DFT results

La3Cu (P4/mmm)
functional: DFT (PBEsol)
cell volume V (4 atoms): 111.9 Å³